Simulation summary

* SrCaO2 (space group R-3m, no. 166): HSE06 computed least direct gap 5.18 eV
* KFeO2 (space group I-42d, no. 122): r²SCAN computed least direct gap 2.64 eV
* Rb2SnTeO6 (space group R3, no. 146): HSE06 computed least direct gap 4.37 eV
* CsLiZnS2 (space group I-4m2, no. 119): HSE06 computed least direct gap 3.85 eV
* Rb3Cd2F7 (space group I4/mmm, no. 139): HSE06 computed least direct gap 6.80 eV
* TeO3 (space group P6322): HSE06 computed least direct gap 2.10 eV
* Cu2Zn4Si2O9 (space group Cmc2_1, no. 36): HSE06 computed least direct gap 2.54 eV
* K2CuCl3 (space group Pnma, no. 62): HSE06 computed least direct gap 4.07 eV